Computed values

We ran r²SCAN+U on layered Li2MnO3 (#12) and found that its unit cell volume is 197.3 Å³, its number of atoms in the cell is 24 and its volume per atom is 8.220 Å³.
We ran DFT-r2SCAN on Ba1 O8 P2 Y1 (#12) and found that its unit cell volume is 381.4 Å³ and its number of formula units Z is 2.
When Ge1 Se6 Sn2 (#164) is calculated with DFT (LDA), the unit cell volume is 208.4 Å³, the number of atoms in the cell is 9 and the volume per atom is 23.15 Å³.
When AuCu3-type LuGa3 is calculated with DFT-PBE, the unit cell volume is 75.30 Å³, the number of formula units Z is 1 and the volume per atom is 18.82 Å³.
When Ca3 O4 Zn1 (#65) is calculated with DFT-PBEsol, the unit cell volume (16 atoms) is 201.7 Å³ and the volume per atom is 12.61 Å³.
When N3 Sr2 Ta1 (#15) is calculated with DFT-r2SCAN, the unit cell volume is 853.9 Å³, the number of atoms in the cell is 48 and the volume per atom is 17.79 Å³.
When Al7 As6 In1 P2 (#6) is calculated with DFT-HSE06, the unit cell volume is 365.6 Å³, the number of atoms in the cell is 16 and the volume per atom is 22.85 Å³.
When rock-salt sodium chloride is calculated with r²SCAN, at 300 K with vibrations, the unit cell volume is 182.7 Å³ and the number of formula units Z is 4.
We ran AM05 on N1 Zn1 Zr2 (#194) and found that its unit cell volume is 127.5 Å³, its number of formula units Z is 2 and its volume per atom is 15.93 Å³.
When Mg3 O6 Sn2 Zn1 (#6) is calculated with r²SCAN+rVV10, the unit cell volume is 151.6 Å³ and the number of formula units Z is 1.
When CsCaSbCl6 (P312) is calculated with optB88-vdW, the unit cell volume (Z = 1) is 315.7 Å³.
When Ca3 Cd1 S4 (#12) is calculated with r²SCAN+rVV10, the unit cell volume is 354.2 Å³ and the number of atoms in the cell is 16.
We ran PET-OMat-S (machine-learned potential) on LaPt4Zn2 (I4/mmm) and found that its unit cell volume is 248.9 Å³ and its number of atoms in the cell is 14.
When SbSe (C2/m) is calculated with rev-vdW-DF2, the unit cell volume (8 atoms) is 233.5 Å³.
When Se1 Sn1 Te4 Zn4 (#8) is calculated with PET-OMat-S+D3(BJ) (machine-learned potential), the unit cell volume (Z = 2) is 588.0 Å³.
We ran DFT-HSE06 on Ag1 Li2 Sn1 (#216) and found that its unit cell volume (Z = 4) is 281.2 Å³.
We ran DFT-PBEsol on C2 Cd2 W1 (#44) and found that its unit cell volume is 181.9 Å³ and its number of atoms in the cell is 10.
We ran vdW-DF2 on Be1 K1 P1 (#187) and found that its unit cell volume (3 atoms) is 64.49 Å³.
When Ir1 Pt2 Te6 (#12) is calculated with DFT-PBE, the unit cell volume (18 atoms) is 459.0 Å³ and the volume per atom is 25.50 Å³.
We ran r²SCAN+rVV10 on Ba2 Cu1 O3 (#71) and found that its unit cell volume (Z = 2) is 201.4 Å³ and its volume per atom is 16.78 Å³.
When H6 Rh1 Sc1 (#166) is calculated with DFT (LDA), the unit cell volume (hexagonal axes, 24 atoms) is 164.4 Å³.
When Na8 O12 Sn1 Ti3 (#5) is calculated with DFT-PBEsol, the unit cell volume (Z = 2) is 539.4 Å³ and the volume per atom is 11.24 Å³.
We ran DFT-PBEsol on Ge2 Se1 Te3 Y6 (#5) and found that its unit cell volume is 628.7 Å³ and its number of formula units Z is 2.
We ran PET-OMAD-S (machine-learned potential) on C7 Ge1 Si6 (#160) and found that its unit cell volume (hexagonal axes, 42 atoms) is 443.7 Å³.
When LaHfF7 (P21/m) is calculated with DFT-r2SCAN, the unit cell volume is 234.0 Å³ and the number of formula units Z is 2.
We ran DFT-r2SCAN on Au2ZrAl (Fm-3m) and found that its unit cell volume (Z = 4) is 288.8 Å³.
When Al2 Hg1 Te4 (#111) is calculated with r²SCAN+rVV10, the unit cell volume (7 atoms) is 224.8 Å³.
We ran r²SCAN+rVV10 on C7H3NO5W (#14) and found that its unit cell volume (68 atoms) is 925.5 Å³.
We ran DFT-PBEsol on Ag3 Sc3 Te8 V1 (#166) and found that its unit cell volume (hexagonal axes, Z = 3) is 1182 Å³ and its volume per atom is 26.27 Å³.
When Re1 S3 Te1 W1 (#11) is calculated with rVV10, the unit cell volume is 246.8 Å³ and the number of atoms in the cell is 12.
We ran MACE-MPA-0 (machine-learned potential) on Rb3NbO4 (Imm2) and found that its unit cell volume (Z = 2) is 401.1 Å³.
We ran DFT-PBEsol on Ag1 Au1 Zr1 (#107) and found that its unit cell volume is 109.5 Å³ and its number of formula units Z is 2.